Simulation summary

compound; space group; method; unit cell volume (hexagonal axes, 15 atoms) [Å³]
Y2GeCl2; R-3m; r2SCAN+rVV10; 394.5